Simulation summary

- Ga$_{4}$CoMg in Pmma, orthorhombic, spin-orbit: if heavy: r2SCAN intrinsic (phonon-limited) resistivity along the easy transport direction at 300 K 11.88 μΩ-cm, electrical resistivity anisotropy ratio (max/min) 2.37, Ziman resistivity ρ$_{e}$-ph at T = 77 K (r²SCAN plus SOC correction, if any) 3.12 μΩ-cm, d ln ρ$_{e}$-ph/dT at T = 300 K (r2SCAN, SOC-corrected where applicable) 0.358 % per K, Drude relaxation time at 300 K (r2SCAN, with any spin-orbit correction) 16.1 fs, plasma frequency (r2SCAN, with any SOC correction) 4.04 eV